DFT results

H2P2ZrO6 (P-3) by r2SCAN+D3(BJ) -> volume of the conventional unit cell (Z = 1) 136.7 Å³
PV3 (#223) by AM05 -> volume of the conventional unit cell (8 atoms) 95.12 Å³
Y2ScRu (Pnma) by r²SCAN -> volume of the conventional unit cell (16 atoms) 401.1 Å³, volume per atom 25.07 Å³
O8Ti3Zr (#12) by LDA -> volume of the conventional unit cell 255.8 Å³, number of formula units Z 2
GaHg (#198) by GGA-PBE -> volume of the conventional unit cell (Z = 4) 186.0 Å³
Ba3HfO9Sn2 (#123) by GGA-PBEsol -> volume of the conventional unit cell (Z = 1) 211.6 Å³, volume per atom 14.11 Å³
CdZnSe2 (P3m1) by LDA -> volume of the conventional unit cell (4 atoms) 99.18 Å³, volume per atom 24.79 Å³
Se8W3Zr (#25) by GFN1-xTB (tight binding) -> volume of the conventional unit cell 239.7 Å³, number of formula units Z 1